Computed values

r2SCAN+rVV10 gives hexagonal Ba$_4$Co$_2$AuZn in P$\bar{6}$m2 (with the lattice vectors of Ba$_4$Rh$_2$AuZn) (remark: doubtful: the cell isn't fully relaxed) a total magnetic moment per atom of 0.29 μB/atom.

r2SCAN+rVV10 and r2SCAN predicts that SrCa2Bi2 in P-3m1 has an averaged LO-phonon energy E$_{LO}$ of 18 meV.

r2SCAN+rVV10 predicts that glassy 30.2Ta$_2$O$_5$-56.1HfO$_2$-13.7Al$_2$O$_3$ (mol%) (remark: a learned potential made the glass) has a density of 7.74 g/cm³.

r2SCAN gives Zr2Ge in I4/mmm a volume-normalized absorption cross section of a small nanosphere in water (400–700 nm) of 15 μm²/μm³ and a volume-normalized absorption cross section of a small nanosphere in water (700–1350 nm) of 5.2 μm²/μm³.

r2SCAN+rVV10 and r2SCAN predicts that tetragonal Ba$_4$SnTe$_5$ in I4 has a maximum longitudinal piezoelectric stress coefficient of 0.17 C m⁻², a maximum longitudinal piezoelectric strain constant of 6.0 pC/N, a maximum shear piezoelectric charge constant of 13.9 pC/N, a magnitude of the piezoelectric charge constant under hydrostatic pressure of 3.2 pC/N, a longitudinal piezoelectric g constant maximised over direction of 33.2 mV m/N and a max. thickness-mode k² of 0.4 %.

r2SCAN+U+rVV10 gives hexagonal CsNiI$_3$ in P6$_3$/mmc a K$_0$ of 17 GPa.

r2SCAN predicts that Hf3Zr2Sn in Cmmm has a R(450 nm) of 53 %, a R(550 nm) of 49 %, a R(633 nm) of 52 % and a R(650 nm) of 54 %.

r2SCAN gives rhombohedral SrCa$_2$Pd$_2$Pt$_7$ in R$\bar{3}$m a free-carrier plasma energy without interband screening of 3.68 eV, an unscreened plasma energy (minimum over polarisation directions) of 1.86 eV, a quasi-static Q$_{LSPR}$ (−ε$_1$/ε$_2$) at 633 nm of 0.38, a total solar absorptance of an opaque surface of 35 %, a visible transmittance T$_{vis}$ at a film thickness of 10 nm of 22 % and a hyperbolic bandwidth of 0.00 eV.

HSE06+SOC predicts that conduction-band electrons in trigonal AgMgRhF$_6$ in P$\bar{3}$1c (remark: The electrons are so heavy that they may hop rather than move in bands, which the calculation assumes) has a Seebeck coefficient (1e+18 cm⁻³ doping, 900 K) of -857 μV/K, a Seebeck coefficient (1e+19 cm⁻³ doping, 900 K) of -658 μV/K, a Seebeck coefficient (1e+20 cm⁻³ doping, 900 K) of -460 μV/K and a Seebeck coefficient (1e+21 cm⁻³ doping, 900 K) of -260 μV/K.

r2SCAN predicts that orthorhombic Pd$_6$Cu$_2$Au in Fmmm has an average QTAIM charge of Pd of -0.06 e, an average QTAIM charge of Cu of 0.31 e and an average QTAIM charge of Au of -0.24 e.

r2SCAN gives monoclinic SrAgGe$_2$O$_6$ in C2/c an average volume per atom of 15.3 Å³/atom.

r2SCAN+SOC predicts that monoclinic SnNTe in P2$_1$/c has a r2SCAN+SOC band gap of 0.58 eV.

r2SCAN gives rhombohedral Ba$_3$Rh$_7$In$_2$ in R$\bar{3}$m a product of resistivity and electron mean free path along the least favourable axis of 48.0 ×10⁻¹⁶ Ω m².

r2SCAN with HSE06 band edges predicts that a vacancy on the oxygen sublattice in orthorhombic MgCd$_2$ZnO$_4$ in Imma (8i site at (0.23, 0.25, 0.49)) (remark: further charges may be stable) has a full width at half maximum of the emission band at 300 K for hole capture at charge +1 of 0.48 eV.

r2SCAN gives ZrNbCr in Imma an average volume per atom of 18.4 Å³/atom.

r2SCAN+rVV10 gives cubic MgIn$_2$S$_4$(100) covered by orthorhombic GeS(001) a minimum interfacial distance of 2.40 Å.